{"formula": "Rb₃Pb₂CuCl₉", "sg": "P-3m1", "xc": "r2SCAN+rVV10", "energy above the convex hull [meV per atom]": 69, "cohesive energy Ec [eV atom⁻¹]": 3.27, "N(EF) [per eV per atom]": 0.13, "unrenormalized Sommerfeld coefficient γ0 [mJ/(mol K²)]": 4.5, "theoretical density [g/cm³]": 3.91, "ΔEf with SOC [eV atom⁻¹]": -1.589}
{"formula": "ZrTiZnGa", "sg": "I-4m2", "xc": "PBEsol+DMFT", "electronic specific heat coefficient Cel/T [mJ/(mol K²)]": 9.476}
{"formula": "NaSr₂UF₈", "sg": "I4/mmm", "xc": "harmonic phonons (r2SCAN+U, with PBEsol+U's Born charges)", "S_vib (298 K, r2SCAN+U) [J/(mol K)]": 340, "harmonic isochoric heat capacity at 298 K from r2SCAN with a Hubbard U correction [J/(mol K)]": 271, "lowest phonon frequency at cell-doubling wave vectors (r2SCAN+U, negative if imaginary) [cm^-1]": 52, "ratio of upper to lower edge of the lowest phonon band gap (r2SCAN+U, 1 if no gap)": 1, "highest zone-centre mode frequency from r²SCAN+U, neglecting LO–TO splitting [cm^-1]": 414, "largest imaginary phonon frequency (r2SCAN+U, reported as negative, 0 if none) [cm^-1]": 0}
{"formula": "La₂AuZn₃Ge₄", "sg": "P-4m2", "xc": "r2SCAN", "energy above the convex hull [meV per atom]": 24, "cohesive energy Ec [eV atom⁻¹]": 3.68, "N(EF) [per eV per atom]": 0.19, "unrenormalized Sommerfeld coefficient γ0 [mJ/(mol K²)]": 4.4, "theoretical density [g/cm³]": 7.96, "ΔEf with SOC [eV atom⁻¹]": -0.564}
{"formula": "Co3Ni2", "sg": "R-3m", "xc": "PBEsol+DMFT", "electronic specific heat coefficient Cel/T [mJ/(mol K²)]": 70.15}
{"formula": "TiWB", "sg": "Cmcm", "xc": "PBEsol+DMFT", "electronic specific heat coefficient Cel/T [mJ/(mol K²)]": 3.567}
{"formula": "SrPdCuAsSb(100) surface", "sg": "P4/nmm", "case": "4.5 Å slab", "xc": "PBEsol+DMFT", "electronic specific heat coefficient Cel/T [mJ/(mol K²)]": 3.320}
{"formula": "amorphous Fe74B16Si10", "xc": "r2SCAN", "remark": "a learned potential made the glass", "phonon entropy at room temperature [k_B per atom]": 2.98, "zero point energy EZP [meV per atom]": 48.8}
{"formula": "Nb₂WMn", "sg": "Fm-3m", "xc": "r2SCAN", "energy above the convex hull [meV per atom]": 97, "cohesive energy Ec [eV atom⁻¹]": 5.96, "N(EF) [per eV per atom]": 0.61, "unrenormalized Sommerfeld coefficient γ0 [mJ/(mol K²)]": 5.80, "theoretical density [g/cm³]": 10.94, "ΔEf with SOC [eV atom⁻¹]": 0.063}
{"formula": "TaNb2Ru3", "sg": "Pmma", "xc": "r2SCAN", "energy above the convex hull [meV per atom]": 5, "cohesive energy Ec [eV atom⁻¹]": 6.97, "N(EF) [per eV per atom]": 0.34, "unrenormalized Sommerfeld coefficient γ0 [mJ/(mol K²)]": 4.80, "theoretical density [g/cm³]": 11.74, "ΔEf with SOC [eV atom⁻¹]": -0.353}
{"formula": "VMnAl", "sg": "P4/nmm", "xc": "r2SCAN", "cohesive energy Ec [eV atom⁻¹]": 4.05, "N(EF) [per eV per atom]": 0.60, "unrenormalized Sommerfeld coefficient γ0 [mJ/(mol K²)]": 4.23, "theoretical density [g/cm³]": 5.28}
{"formula": "ThPtIn", "sg": "P-62m", "xc": "r2SCAN", "energy above the convex hull [meV per atom]": 0.0, "cohesive energy Ec [eV atom⁻¹]": 5.76, "N(EF) [per eV per atom]": 0.41, "unrenormalized Sommerfeld coefficient γ0 [mJ/(mol K²)]": 2.91, "theoretical density [g/cm³]": 12.88, "ΔEf with SOC [eV atom⁻¹]": -1.086}
{"formula": "Bi₃FeO₇", "sg": "P2₁", "xc": "r2SCAN+U", "lattice vibrational entropy at 50 K [J/(mol K)]": 30, "lattice vibrational entropy at 100 K [J/(mol K)]": 86, "lattice vibrational entropy at 200 K [J/(mol K)]": 190, "lattice vibrational entropy at 298 K [J/(mol K)]": 274, "lattice vibrational entropy at 600 K [J/(mol K)]": 447, "lattice vibrational entropy at 1000 K [J/(mol K)]": 583}
{"formula": "Na₃LuF₇", "sg": "Cm", "xc": "r2SCAN", "energy above the convex hull [meV per atom]": 60, "cohesive energy Ec [eV atom⁻¹]": 4.42, "N(EF) [per eV per atom]": 0.13, "unrenormalized Sommerfeld coefficient γ0 [mJ/(mol K²)]": 3.3, "theoretical density [g/cm³]": 4.17}
{"formula": "Ir2Co", "sg": "C2/m", "case": "(100) surface, 4.7 Å film", "xc": "PBEsol+DMFT", "electronic specific heat coefficient Cel/T [mJ/(mol K²)]": 28.653}
{"formula": "BaGa₃Al₄", "sg": "P4/mmm", "xc": "r2SCAN", "energy above the convex hull [meV per atom]": 32, "cohesive energy Ec [eV atom⁻¹]": 3.38, "N(EF) [per eV per atom]": 0.18, "unrenormalized Sommerfeld coefficient γ0 [mJ/(mol K²)]": 3.36, "theoretical density [g/cm³]": 4.49}